First-principles data

At the optB86b-vdW level, Ca2TiSnO6 (Pmm2) shows a unit-cell volume of 126.6 Å³ and a number of formula units Z of 1. At the PBEsol level, NiAgAl2 (R3m) shows a unit cell volume (hexagonal axes, 12 atoms) of 173.9 Å³. At the r2SCAN level, PaRuAsH (P4/nmm) shows a cell volume V of 116.5 Å³ and a number of atoms in the cell of 8. According to MACE-MPA-0 (machine-learned potential), Y3AuZn2Al2Ga (Amm2) has a unit-cell volume (18 atoms) of 371.9 Å³. At the AM05 level, NbTiN (P4/nmm) shows a volume of the conventional unit cell of 76.01 Å³ and a number of atoms in the cell of 6. At the r2SCAN level, InN (Pnnm) shows a unit cell volume (24 atoms) of 379.0 Å³ and a volume per atom of 15.79 Å³. According to PBEsol, Mn3PtNi2Sb3 (P3m1) has a conventional cell volume of 156.5 Å³ and a number of formula units Z of 1. According to HSE06, MgZrN2 (R-3m) has a cell volume (hexagonal axes, 12 atoms) of 136.4 Å³. At the r2SCAN level, Zr3As2P (Immm) shows a unit cell volume (Z = 2) of 237.1 Å³ and a volume per atom of 19.76 Å³. According to r2SCAN, Ge3O4 (Pbam) has a cell volume of 181.7 Å³ and a number of formula units Z of 2. According to LDA, TiCoAl5 (P4/mmm) has a unit cell volume of 102.4 Å³, a number of atoms in the cell of 7 and a volume per atom of 14.63 Å³. At the r²SCAN+U level, NiAl2O5 (P4/mmm) shows a unit-cell volume (Z = 1) of 85.68 Å³. According to Stillinger-Weber (force field), Cd2Zn3SSe4 (R3m) has a cell volume V (hexagonal axes) of 723.4 Å³ and a number of formula units Z of 3. According to PET-OMat-S (machine-learned potential), HfTiS4 (I-4m2) has a unit cell volume of 268.0 Å³, a number of formula units Z of 2 and a volume per atom of 22.33 Å³. At the BLYP+D3 level, In3AlSb4 (Cm) shows a cell volume V of 567.5 Å³ and a number of formula units Z of 2. At the HSE06 level, paraelectric LiNbO3 (R-3c) shows a cell volume (hexagonal axes, Z = 6) of 315.2 Å³ and a volume per atom of 10.51 Å³.